Simulation summary

[r2SCAN+U] FeV(PO4)2 [P1, no. 1]: Fe 3d PDOS per atom integrated over occupied states = 5.6, iron 3d band centre (filled states only, valence band top at zero) = -7.11 eV, V 3d PDOS per atom integrated over occupied states = 3.0, vanadium 3d band centre (filled states only, valence band top at zero) = -2.91 eV, P 3p PDOS per atom integrated over occupied states = 1.0, phosphorus 3p band centre (filled states only, valence band top at zero) = -6.81 eV
[r²SCAN] HfTiMoRh [P4mm]: Hf 5d PDOS per atom integrated over occupied states = 3.0, DOS-weighted average of E − EF over occupied Hf 5d states = -2.34 eV, Ti 3d PDOS per atom integrated over occupied states = 2.7, DOS-weighted average of E − EF over occupied Ti 3d states = -1.77 eV, Mo 4d PDOS per atom integrated over occupied states = 5.4, DOS-weighted average of E − EF over occupied Mo 4d states = -1.70 eV
[r²SCAN] Sr2Rh4InGa3 [P-4m2, no. 115]: Rh 4d PDOS per atom integrated over occupied states = 8.6, DOS-weighted average of E − EF over occupied Rh 4d states = -2.14 eV, In 5s PDOS per atom integrated over occupied states = 1.2, DOS-weighted average of E − EF over occupied In 5s states = -5.96 eV, In 5p PDOS per atom integrated over occupied states = 2.0, DOS-weighted average of E − EF over occupied In 5p states = -3.16 eV
[r2SCAN+rVV10] K4PuO4 [P-1, no. 2]: K 3p PDOS per atom integrated over occupied states = 5.9, potassium 3p band centre (filled states only, valence band top at zero) = -14.99 eV, Pu 6d PDOS per atom integrated over occupied states = 1.5, plutonium 6d band centre (filled states only, valence band top at zero) = -4.65 eV, Pu 5f PDOS per atom integrated over occupied states = 4.8, plutonium 5f band centre (filled states only, valence band top at zero) = -2.51 eV
[r2SCAN+U+rVV10] RbFe2Cl8 [C2/m, no. 12]: Rb 4p PDOS per atom integrated over occupied states = 6.0, DOS-weighted average of E − EF over occupied Rb 4p states = -8.64 eV, Fe 3d PDOS per atom integrated over occupied states = 5.8, DOS-weighted average of E − EF over occupied Fe 3d states = -5.33 eV, Cl 3p PDOS per atom integrated over occupied states = 5.5, DOS-weighted average of E − EF over occupied Cl 3p states = -1.56 eV
[r²SCAN] rock-salt yttrium(III) nitride: Y 4d PDOS per atom integrated over occupied states = 1.4, yttrium 4d band centre (filled states only, valence band top at zero) = -1.95 eV, N 2p PDOS per atom integrated over occupied states = 4.2, nitrogen 2p band centre (filled states only, valence band top at zero) = -1.77 eV
[r²SCAN] TbPS [Pnma, no. 62]: Tb 5d PDOS per atom integrated over occupied states = 2.0, P 3p PDOS per atom integrated over occupied states = 3.5, S 3p PDOS per atom integrated over occupied states = 4.7, sulfur 3p band centre (filled states only, valence band top at zero) = -2.79 eV
[r²SCAN] Er2Fe12P7 [Pm, no. 6]: Er 5d PDOS per atom integrated over occupied states = 2.5, Fe 3d PDOS per atom integrated over occupied states = 6.8, DOS-weighted average of E − EF over occupied Fe 3d states = -2.79 eV, P 3p PDOS per atom integrated over occupied states = 3.9, DOS-weighted average of E − EF over occupied P 3p states = -5.29 eV
[r²SCAN] La2PdAu3Si4 [P-4m2, no. 115]: Au 5d PDOS per atom integrated over occupied states = 9.5, DOS-weighted average of E − EF over occupied Au 5d states = -5.94 eV, Si 3p PDOS per atom integrated over occupied states = 2.9, DOS-weighted average of E − EF over occupied Si 3p states = -3.64 eV
[r²SCAN] NaCuCl2 [Pnma, no. 62]: Cu 3d PDOS per atom integrated over occupied states = 9.8, copper 3d band centre (filled states only, valence band top at zero) = -0.58 eV, Cl 3p PDOS per atom integrated over occupied states = 5.7, chlorine 3p band centre (filled states only, valence band top at zero) = -3.59 eV
[r2SCAN+U+rVV10] Rb3Cr2Br9 [P6_3/mmc, no. 194]: Rb 4p PDOS per atom integrated over occupied states = 6.0, rubidium 4p band centre (filled states only, valence band top at zero) = -9.42 eV, Cr 3d PDOS per atom integrated over occupied states = 4.6, chromium 3d band centre (filled states only, valence band top at zero) = -2.19 eV, Br 4p PDOS per atom integrated over occupied states = 5.5, bromine 4p band centre (filled states only, valence band top at zero) = -1.70 eV
[r²SCAN] Ti3Zn2 [I4/mmm]: Ti 3d PDOS per atom integrated over occupied states = 3.1, DOS-weighted average of E − EF over occupied Ti 3d states = -1.45 eV, Zn 3d PDOS per atom integrated over occupied states = 9.9, DOS-weighted average of E − EF over occupied Zn 3d states = -7.34 eV
[r2SCAN+rVV10] C15H16N2O2 [P-1, no. 2]: N 2p PDOS per atom integrated over occupied states = 3.9, nitrogen 2p band centre (filled states only, valence band top at zero) = -5.81 eV
[r²SCAN] La4Ru2Cu [Cm, no. 8]: La 5d PDOS per atom integrated over occupied states = 2.2, DOS-weighted average of E − EF over occupied La 5d states = -1.79 eV, La 4f PDOS per atom integrated over occupied states = 0.2, DOS-weighted average of E − EF over occupied La 4f states = -1.56 eV, Ru 4d PDOS per atom integrated over occupied states = 7.4, DOS-weighted average of E − EF over occupied Ru 4d states = -1.81 eV
[r²SCAN] Zr10CrSb4As [I422, no. 97]: Zr 4d PDOS per atom integrated over occupied states = 3.2, DOS-weighted average of E − EF over occupied Zr 4d states = -1.76 eV, Cr 3d PDOS per atom integrated over occupied states = 4.9, DOS-weighted average of E − EF over occupied Cr 3d states = -1.96 eV, Sb 5s PDOS per atom integrated over occupied states = 1.5, DOS-weighted average of E − EF over occupied Sb 5s states = -10.27 eV
[r²SCAN] Zr2Fe3Al [P63/mmc]: Zr 4d PDOS per atom integrated over occupied states = 3.2, DOS-weighted average of E − EF over occupied Zr 4d states = -2.06 eV, Fe 3d PDOS per atom integrated over occupied states = 6.8, DOS-weighted average of E − EF over occupied Fe 3d states = -2.36 eV, Al 3p PDOS per atom integrated over occupied states = 2.6, DOS-weighted average of E − EF over occupied Al 3p states = -2.84 eV
[r²SCAN] Rb2Cu2US4 [C2/m, no. 12]: Rb 4p PDOS per atom integrated over occupied states = 6.0, rubidium 4p band centre (filled states only, valence band top at zero) = -12.09 eV, Cu 3d PDOS per atom integrated over occupied states = 9.7, copper 3d band centre (filled states only, valence band top at zero) = -2.48 eV, U 6d PDOS per atom integrated over occupied states = 2.4, U 5f PDOS per atom integrated over occupied states = 2.9
[r²SCAN] orthorhombic praseodymium orthogallate: O 2p PDOS per atom integrated over occupied states = 4.9, oxygen 2p band centre (filled states only, valence band top at zero) = -1.72 eV
[r²SCAN] Sr2YCu4O8 [Cmmm, no. 65]: Y 4d PDOS per atom integrated over occupied states = 1.2, DOS-weighted average of E − EF over occupied Y 4d states = -4.00 eV, Cu 3d PDOS per atom integrated over occupied states = 9.2, DOS-weighted average of E − EF over occupied Cu 3d states = -2.97 eV, O 2p PDOS per atom integrated over occupied states = 5.1, DOS-weighted average of E − EF over occupied O 2p states = -3.48 eV
[r²SCAN] PtAgAu2 [P4/mmm]: Pt 5d PDOS per atom integrated over occupied states = 9.2, DOS-weighted average of E − EF over occupied Pt 5d states = -2.54 eV, Ag 4d PDOS per atom integrated over occupied states = 9.9, DOS-weighted average of E − EF over occupied Ag 4d states = -4.59 eV, Au 5d PDOS per atom integrated over occupied states = 9.7, DOS-weighted average of E − EF over occupied Au 5d states = -4.32 eV
[r2SCAN+rVV10] C19H14N2O2 [P-1, no. 2]: N 2p PDOS per atom integrated over occupied states = 3.3, nitrogen 2p band centre (filled states only, valence band top at zero) = -4.38 eV
[r²SCAN] Zr5GeBi3 [P6_3/mcm, no. 193]: Zr 4d PDOS per atom integrated over occupied states = 3.3, DOS-weighted average of E − EF over occupied Zr 4d states = -2.31 eV, Ge 4s PDOS per atom integrated over occupied states = 1.3, DOS-weighted average of E − EF over occupied Ge 4s states = -9.42 eV, Ge 4p PDOS per atom integrated over occupied states = 2.9, DOS-weighted average of E − EF over occupied Ge 4p states = -3.36 eV
[r²SCAN] SrCaRu2O6 [Pmc21]: Ru 4d PDOS per atom integrated over occupied states = 5.9, DOS-weighted average of E − EF over occupied Ru 4d states = -4.11 eV, O 2p PDOS per atom integrated over occupied states = 5.0, DOS-weighted average of E − EF over occupied O 2p states = -4.48 eV
[r²SCAN] Ti3Si [P6_3/mmc, no. 194]: Ti 3d PDOS per atom integrated over occupied states = 3.0, DOS-weighted average of E − EF over occupied Ti 3d states = -1.61 eV, Si 3p PDOS per atom integrated over occupied states = 3.3, DOS-weighted average of E − EF over occupied Si 3p states = -3.49 eV